{"compound": "ZrGe", "space_group": "Cmcm, #63", "method": "OFR2", "unit cell volume [Å³]": 147.7, "number of formula units Z": 4, "volume per atom [Å³]": 18.46}
{"compound": "GeBi4Te7", "space_group": "P-3m1, #164", "method": "rev-vdW-DF2", "cell volume V [Å³]": 400.2, "number of formula units Z": 1}
{"compound": "MoTiSr3O7", "space_group": "I4mm, #107", "method": "PBEsol", "volume of the unit cell (24 atoms) [Å³]": 311.7}
{"compound": "CeTl2I6", "space_group": "R-3, #148", "method": "r2SCAN+rVV10", "cell volume (hexagonal axes, Z = 3) [Å³]": 1163}
{"compound": "SnSi2", "space_group": "C2/m", "method": "PBEsol", "unit cell volume (Z = 4) [Å³]": 290.9}
{"compound": "Al2SiSe", "space_group": "I-42d, #122", "method": "r2SCAN", "cell volume [Å³]": 373.9, "number of formula units Z": 4, "volume per atom [Å³]": 23.37}
{"compound": "SnO2", "space_group": "P3_121, #152", "method": "SevenNet-l3i5 (machine-learned potential)", "unit cell volume [Å³]": 162.2, "number of formula units Z": 3}
{"compound": "In4TeSeS2", "space_group": "P3m1", "method": "PET-OMat-S+D3(BJ) (machine-learned potential)", "cell volume [Å³]": 232.0, "number of formula units Z": 1, "volume per atom [Å³]": 29.00}
{"compound": "ordered W0.25Mo0.75", "space_group": "C2/m, #12", "method": "PET-OMat-S (machine-learned potential)", "unit cell volume (8 atoms) [Å³]": 127.1}
{"compound": "Sc3GaN4", "space_group": "P-43m, #215", "method": "LDA", "unit cell volume [Å³]": 105.6, "number of formula units Z": 1}
{"compound": "NiAgPd2Al2", "space_group": "P3m1", "method": "PBEsol", "conventional cell volume [Å³]": 83.56, "number of atoms in the cell": 6}
{"compound": "LiHF2", "space_group": "R-3m, #166", "method": "RPBE", "volume of the conventional unit cell (hexagonal axes, Z = 3) [Å³]": 116.2}